{"compound": "4H-BaRhO3", "space_group": "P63/mmc", "method": "r2SCAN meta-GGA", "calculated band gap [eV]": 0.00}
{"compound": "CuPd2O5", "space_group": "C2/c, No. 15", "method": "r2SCAN meta-GGA", "energy above the convex hull [meV per atom]": 81, "atomisation energy per atom [eV/atom]": 3.75, "ρ_calc [g/cm3]": 6.93}
{"compound": "Zr2N2Te(0001) surface", "space_group": "P63/mmc, No. 194", "method": "the study of adsorption in HSE06 (starting from r2SCAN's structures)", "H adsorption energy (HSE06) [eV]": -0.15}
{"compound": "L10 manganese aluminum", "method": "r2SCAN meta-GGA", "Fermi-level density of states [per eV per atom]": 0.36}
{"compound": "SrInClBr2(010) surface", "space_group": "P21/m, No. 11", "system": "film thickness 7.1 Å", "method": "HSE12+SOC", "surface ionization energy [eV]": 6.28}
{"compound": "KTlAgF6", "space_group": "C2", "method": "HSE06 hybrid DFT", "calculated smallest valence-to-conduction band separation at the same k-point [eV]": 3.07, "calculated E_gap with SO coupling [eV]": 3.03}
{"compound": "Hf2VAuN", "space_group": "P4/mmm, No. 123", "method": "r2SCAN meta-GGA", "principal component of the electric field gradient at the vanadium site [×10²¹ V/m²]": -8.45, "(V_xx − V_yy)/V_zz at the V site": 0.00}
{"compound": "Ti4Mn4N", "space_group": "R-3m, No. 166", "method": "DFT (PBEsol)", "remark": "the magnetic order is undecided", "total magnetic moment per atom [μB per atom]": 0.18}